{"formula": "tetragonal LuTe (lutetium monotelluride)", "sg": "P4/nmm", "xc": "r²SCAN", "unit-cell volume (4 atoms) [Å³]": 109.3}
{"formula": "monoclinic C3H6NSb", "sg": "C2/c", "xc": "rVV10", "unit-cell volume [Å³]": 1036, "number of atoms in the cell": 88}
{"formula": "monoclinic AsAu2BiO8", "sg": "C2", "xc": "GGA-PBE", "unit-cell volume [Å³]": 414.5, "number of atoms in the cell": 24, "volume per atom [Å³]": 17.27}
{"formula": "Cd6GeTe8", "sg": "Imm2", "xc": "r²SCAN+rVV10", "unit-cell volume (Z = 2) [Å³]": 1024}
{"formula": "SrCa5Te6", "sg": "C2/m", "xc": "GGA-PBEsol", "unit-cell volume [Å³]": 767.0, "number of atoms in the cell": 24}
{"formula": "orthorhombic SnZn5Zr6", "sg": "Immm", "xc": "r²SCAN", "unit-cell volume [Å³]": 455.0, "number of atoms in the cell": 24}
{"formula": "cubic dicalcium stannide", "xc": "r²SCAN", "unit-cell volume [Å³]": 430.9, "number of atoms in the cell": 12, "volume per atom [Å³]": 35.91}
{"formula": "monoclinic CdCu2S3SnTe", "sg": "Cm", "xc": "r²SCAN", "unit-cell volume (16 atoms) [Å³]": 371.4, "volume per atom [Å³]": 23.21}
{"formula": "HfZrPt2Ge2", "sg": "P-4m2", "xc": "PET-OMat-S (machine-learned potential)", "unit-cell volume [Å³]": 118.6, "number of formula units Z": 1, "volume per atom [Å³]": 19.76}
{"formula": "CuIn2Se2S2", "sg": "C2", "xc": "r²SCAN+rVV10", "unit-cell volume (Z = 2) [Å³]": 339.9, "volume per atom [Å³]": 24.28}
{"formula": "tetragonal In5Ti2", "sg": "P4/mbm", "xc": "r²SCAN", "unit-cell volume (14 atoms) [Å³]": 301.8}
{"formula": "monoclinic BaC2 (barium carbide)", "sg": "C2/m", "xc": "vdW-DF3-opt1", "unit-cell volume [Å³]": 271.5, "number of atoms in the cell": 12}
{"formula": "triclinic C10H28Co2N2O18", "sg": "P-1", "xc": "r²SCAN+U+rVV10", "unit-cell volume [Å³]": 474.6, "number of atoms in the cell": 60, "volume per atom [Å³]": 7.910}
{"formula": "cubic GeNi2S4", "sg": "Fd-3m", "xc": "DFT-LDA", "unit-cell volume (Z = 8) [Å³]": 888.4}
{"formula": "orthorhombic CdCs3GaTe4", "sg": "P2_12_12_1", "xc": "HSE", "unit-cell volume (36 atoms) [Å³]": 1693}
{"formula": "tetragonal AgF4La", "sg": "P4/mmm", "xc": "PET-OMAD-S (machine-learned potential)", "unit-cell volume (Z = 1) [Å³]": 94.17, "volume per atom [Å³]": 15.70}
{"formula": "PdAl", "sg": "Pnma", "xc": "r²SCAN", "unit-cell volume (Z = 4) [Å³]": 114.9, "volume per atom [Å³]": 14.36}
{"formula": "tetragonal LiO8Pa3", "sg": "I4/mmm", "xc": "HSE", "unit-cell volume [Å³]": 297.6, "number of formula units Z": 2}
{"formula": "tetragonal AgBiOTe", "sg": "P4/nmm", "xc": "HISS+SOC", "unit-cell volume [Å³]": 167.6, "number of formula units Z": 2}
{"formula": "tetragonal SmTe2 (samarium ditelluride)", "sg": "P4/nmm", "xc": "r²SCAN+rVV10", "unit-cell volume [Å³]": 179.0, "number of formula units Z": 2}
{"formula": "rhombohedral Al3As5Ga2", "sg": "R3m", "xc": "PET-MAD-S 1.6 (machine-learned potential)", "unit-cell volume (hexagonal axes) [Å³]": 686.4, "number of formula units Z": 3}
{"formula": "orthorhombic ordered InAs0.75Sb0.25", "sg": "Pmm2", "xc": "GGA-PBEsol", "unit-cell volume (8 atoms) [Å³]": 237.9, "volume per atom [Å³]": 29.74}
{"formula": "monoclinic NbSe5Ta", "sg": "Pm", "xc": "GGA-PBE", "unit-cell volume (7 atoms) [Å³]": 201.5}
{"formula": "orthorhombic Al5GaPd3Ru3", "sg": "Cmm2", "xc": "PET-OMAD-S (machine-learned potential)", "unit-cell volume [Å³]": 324.8, "number of atoms in the cell": 24}
{"formula": "monoclinic ordered Sc0.625Al0.375N", "sg": "Pm", "xc": "PET-OMat-S (machine-learned potential)", "unit-cell volume [Å³]": 166.5, "number of atoms in the cell": 16}
{"formula": "tetragonal Cd4SSe2Te", "sg": "I-4", "xc": "r²SCAN", "unit-cell volume [Å³]": 470.5, "number of formula units Z": 2}
{"formula": "Ga5Al3N4As4", "sg": "R3m", "xc": "PET-OMAD-S (machine-learned potential)", "unit-cell volume (hexagonal axes, 48 atoms) [Å³]": 785.3}
{"formula": "CdCrO4", "sg": "I41/amd", "xc": "GGA-PBEsol", "unit-cell volume [Å³]": 310.6, "number of formula units Z": 4}
{"formula": "cubic CuO3Ru", "sg": "Im-3", "xc": "r²SCAN+U", "unit-cell volume [Å³]": 403.2, "number of atoms in the cell": 40, "volume per atom [Å³]": 10.08}
{"formula": "trigonal AlCuPt2", "sg": "P3m1", "xc": "r²SCAN", "unit-cell volume [Å³]": 56.77, "number of formula units Z": 1}
{"formula": "orthorhombic As4In4Te5Zn5", "sg": "Imm2", "xc": "r²SCAN+rVV10", "unit-cell volume (36 atoms) [Å³]": 1012}
{"formula": "2H-CuScO2", "sg": "P63/mmc", "xc": "CHGNet 0.3.0 (machine-learned potential)", "unit-cell volume [Å³]": 104.3, "number of atoms in the cell": 8, "volume per atom [Å³]": 13.04}